compound & space group & theory & remark & result \\
\hline
Ce1 H2 Ru1 Sn1 & P63/mmc, No. 194 & r2SCAN & - & energy above the convex hull 15 meV per atom; cohesive energy Ec 4.17 eV/atom; electronic density of states at the Fermi level N(EF) 0.49 per eV per atom; γ_band 5.75 mJ/(mol K²); density 7.85 g/cm^3; formation energy per atom including spin-orbit coupling -0.533 eV/atom \\
Ni3 Sn4 Y2 Zn1 & P-4m2, No. 115 & r2SCAN & - & energy above the convex hull 53 meV per atom; cohesive energy Ec 4.15 eV/atom; electronic density of states at the Fermi level N(EF) 0.36 per eV per atom; γ_band 8.4 mJ/(mol K²); density 7.58 g/cm^3; formation energy per atom including spin-orbit coupling -0.477 eV/atom \\
Cr3 K1 Mn2 Te8 & C2/m, No. 12 & r2SCAN+rVV10 & - & energy above the convex hull 13 meV per atom; cohesive energy Ec 3.36 eV/atom; electronic density of states at the Fermi level N(EF) 0.38 per eV per atom; γ_band 12.5 mJ/(mol K²); density 5.81 g/cm^3; formation energy per atom including spin-orbit coupling -0.563 eV/atom \\
Nb2 Se4 Te2 Ti1 & Cm, No. 8 & r2SCAN+rVV10 & - & energy above the convex hull 100 meV per atom; cohesive energy Ec 4.69 eV/atom; electronic density of states at the Fermi level N(EF) 0.38 per eV per atom; γ_band 8.10 mJ/(mol K²); density 6.15 g/cm^3; formation energy per atom including spin-orbit coupling -0.882 eV/atom \\
Hf1 Ni1 Pt1 Sc1 & F-43m, No. 216 & r2SCAN & - & energy above the convex hull 108 meV per atom; cohesive energy Ec 5.98 eV/atom; electronic density of states at the Fermi level N(EF) 0.76 per eV per atom; γ_band 7.16 mJ/(mol K²); density 11.69 g/cm^3; formation energy per atom including spin-orbit coupling -0.803 eV/atom \\
Hf2TiAuN & P4/mmm & r2SCAN & - & energy above the convex hull 42 meV per atom; cohesive energy Ec 6.21 eV/atom; electronic density of states at the Fermi level N(EF) 0.40 per eV per atom; γ_band 4.75 mJ/(mol K²); density 12.83 g/cm^3; formation energy per atom including spin-orbit coupling -1.105 eV/atom \\
Bi5 Mn1 Nd3 & P63/mcm, No. 193 & r2SCAN+rVV10 & - & energy above the convex hull 76 meV per atom; electronic density of states at the Fermi level N(EF) 0.37 per eV per atom; γ_band 7.83 mJ/(mol K²); density 9.86 g/cm^3; μ_net without 4f moments 3.87 μB per formula unit; formation energy per atom including spin-orbit coupling -0.753 eV/atom \\
Rh4 Si3 Sr1 & P4/mmm, No. 123 & r2SCAN & - & energy above the convex hull 28 meV per atom; cohesive energy Ec 5.60 eV/atom; electronic density of states at the Fermi level N(EF) 0.34 per eV per atom; γ_band 6.40 mJ/(mol K²); density 7.29 g/cm^3 \\
Ba2MgSbO6 & Fm-3m & r2SCAN & - & energy above the convex hull 42 meV per atom; cohesive energy Ec 5.01 eV/atom; electronic density of states at the Fermi level N(EF) 0.52 per eV per atom; γ_band 12.3 mJ/(mol K²); density 6.24 g/cm^3; formation energy per atom including spin-orbit coupling -2.465 eV/atom \\
In2 Rh1 Ru1 & Fm-3m, No. 225 & r2SCAN & - & energy above the convex hull 59 meV per atom; cohesive energy Ec 4.42 eV/atom; electronic density of states at the Fermi level N(EF) 0.31 per eV per atom; γ_band 2.96 mJ/(mol K²); density 10.99 g/cm^3 \\
Co1 Fe1 Ta2 & Amm2, No. 38 & r2SCAN & - & energy above the convex hull 149 meV per atom; cohesive energy Ec 6.34 eV/atom; electronic density of states at the Fermi level N(EF) 0.69 per eV per atom; γ_band 6.48 mJ/(mol K²); density 14 g/cm^3; formation energy per atom including spin-orbit coupling -0.020 eV/atom \\
Ba2 Cu1 Ga5 & Cmcm, No. 63 & r2SCAN & - & energy above the convex hull 97 meV per atom; cohesive energy Ec 3.16 eV/atom; electronic density of states at the Fermi level N(EF) 0.39 per eV per atom; γ_band 7.36 mJ/(mol K²); density 5.71 g/cm^3 \\
Al2 La3 Ni4 & C2/m, No. 12 & r2SCAN & - & energy above the convex hull 6 meV per atom; cohesive energy Ec 4.63 eV/atom; electronic density of states at the Fermi level N(EF) 0.75 per eV per atom; γ_band 15.84 mJ/(mol K²); density 6.55 g/cm^3 \\
Al1 Fe2 La1 & R3m, No. 160 & r2SCAN & - & energy above the convex hull 211 meV per atom; cohesive energy Ec 4.23 eV/atom; electronic density of states at the Fermi level N(EF) 0.51 per eV per atom; γ_band 4.84 mJ/(mol K²); density 5.59 g/cm^3 \\
Ca1 Co1 Sr1 & C2/m, No. 12 & r2SCAN+rVV10 & - & energy above the convex hull 164 meV per atom; cohesive energy Ec 2.89 eV/atom; electronic density of states at the Fermi level N(EF) 0.55 per eV per atom; γ_band 3.93 mJ/(mol K²); density 3.04 g/cm^3 \\
MgNi5As2 & Immm & r2SCAN & - & energy above the convex hull 41 meV per atom; cohesive energy Ec 4.09 eV/atom; electronic density of states at the Fermi level N(EF) 0.59 per eV per atom; γ_band 11.12 mJ/(mol K²); density 7.37 g/cm^3 \\
Y2Ni2IBr & P3m1 & r2SCAN+rVV10 & - & energy above the convex hull 3 meV per atom; cohesive energy Ec 4.65 eV/atom; electronic density of states at the Fermi level N(EF) 0.61 per eV per atom; γ_band 8.64 mJ/(mol K²); density 5.55 g/cm^3; formation energy per atom including spin-orbit coupling -1.071 eV/atom \\
La2Cu4Zn3Ga & P-4m2 & r2SCAN & - & energy above the convex hull 53 meV per atom; cohesive energy Ec 3.37 eV/atom; electronic density of states at the Fermi level N(EF) 0.59 per eV per atom; γ_band 13.8 mJ/(mol K²); density 7.29 g/cm^3 \\
Ag3 Sn1 Zn1 & P21/m, No. 11 & r2SCAN & - & energy above the convex hull 60 meV per atom; cohesive energy Ec 2.63 eV/atom; electronic density of states at the Fermi level N(EF) 0.30 per eV per atom; γ_band 3.55 mJ/(mol K²); density 9.00 g/cm^3; formation energy per atom including spin-orbit coupling 0.038 eV/atom \\
Nb4 Se8 Sn1 & C2/m, No. 12 & r2SCAN+rVV10 & - & energy above the convex hull 24 meV per atom; cohesive energy Ec 4.94 eV/atom; electronic density of states at the Fermi level N(EF) 0.48 per eV per atom; γ_band 14.6 mJ/(mol K²); density 6.37 g/cm^3; formation energy per atom including spin-orbit coupling -0.927 eV/atom \\
Co1 Er2 Ge2 & C2/m, No. 12 & r2SCAN & - & energy above the convex hull 15 meV per atom; electronic density of states at the Fermi level N(EF) 0.50 per eV per atom; γ_band 5.85 mJ/(mol K²); density 9.39 g/cm^3; μ_net without 4f moments 0.00 μB per formula unit \\
Ag1 Cu1 Se2 & C2/m, No. 12 & r2SCAN & - & energy above the convex hull 12 meV per atom; cohesive energy Ec 3.10 eV/atom; electronic density of states at the Fermi level N(EF) 0.24 per eV per atom; γ_band 2.20 mJ/(mol K²); density 6.61 g/cm^3 \\
Ag1 In4 Pd2 Rh1 & R-3m, No. 166 & r2SCAN & - & energy above the convex hull 84 meV per atom; cohesive energy Ec 3.66 eV/atom; electronic density of states at the Fermi level N(EF) 0.42 per eV per atom; γ_band 7.84 mJ/(mol K²); density 10.34 g/cm^3 \\
Cu2 F8 Ta1 & P-3m1, No. 164 & r2SCAN+U & - & energy above the convex hull 141 meV per atom; electronic density of states at the Fermi level N(EF) 0.14 per eV per atom; γ_band 3.7 mJ/(mol K²); density 5.26 g/cm^3; formation energy per atom including spin-orbit coupling -2.544 eV/atom \\
Au1 C2 Ti3 & P63/mmc, No. 194 & r2SCAN & - & energy above the convex hull 2 meV per atom; cohesive energy Ec 6.30 eV/atom; electronic density of states at the Fermi level N(EF) 0.56 per eV per atom; γ_band 7.98 mJ/(mol K²); density 7.98 g/cm^3; formation energy per atom including spin-orbit coupling -0.861 eV/atom \\
Mg2AuGe & Pmmn & r2SCAN & - & energy above the convex hull 117 meV per atom; cohesive energy Ec 3.00 eV/atom; electronic density of states at the Fermi level N(EF) 0.25 per eV per atom; γ_band 2.32 mJ/(mol K²); density 7.34 g/cm^3; formation energy per atom including spin-orbit coupling -0.324 eV/atom \\
Co4 Mg9 Y11 & Cmmm, No. 65 & r2SCAN & - & energy above the convex hull 19 meV per atom; cohesive energy Ec 3.42 eV/atom; electronic density of states at the Fermi level N(EF) 0.66 per eV per atom; γ_band 37.0 mJ/(mol K²); density 3.99 g/cm^3 \\
Co5 Rh1 Ti6 & Immm, No. 71 & r2SCAN & - & energy above the convex hull 1 meV per atom; cohesive energy Ec 5.24 eV/atom; electronic density of states at the Fermi level N(EF) 0.64 per eV per atom; γ_band 18.0 mJ/(mol K²); density 6.96 g/cm^3 \\
C1 Ir1 La2 Pd1 & P4/mmm, No. 123 & r2SCAN & - & energy above the convex hull 31 meV per atom; cohesive energy Ec 6.00 eV/atom; electronic density of states at the Fermi level N(EF) 0.39 per eV per atom; γ_band 4.65 mJ/(mol K²); density 8.95 g/cm^3; formation energy per atom including spin-orbit coupling -0.661 eV/atom \\
Ni1 Si3 Sr2 & Fmmm, No. 69 & r2SCAN & - & energy above the convex hull 5 meV per atom; cohesive energy Ec 4.27 eV/atom; electronic density of states at the Fermi level N(EF) 0.40 per eV per atom; γ_band 5.64 mJ/(mol K²); density 3.97 g/cm^3 \\
Re3 Si5 Tm2 & P4/mnc, No. 128 & r2SCAN & 4f levels left out & energy above the convex hull 0.0 meV per atom; electronic density of states at the Fermi level N(EF) 0.36 per eV per atom; γ_band 8.6 mJ/(mol K²); density 10.62 g/cm^3; formation energy per atom including spin-orbit coupling -0.613 eV/atom \\
Ba3Au2P4 & C2/m & r2SCAN+rVV10 & - & energy above the convex hull 88 meV per atom; cohesive energy Ec 4.11 eV/atom; electronic density of states at the Fermi level N(EF) 0.36 per eV per atom; γ_band 7.74 mJ/(mol K²); density 6.96 g/cm^3; formation energy per atom including spin-orbit coupling -0.949 eV/atom \\